With DFT-r2SCAN, we obtain for BaLaPt2As2 (P-3m1) a Fermi-level density of states of 0.22 per eV per atom.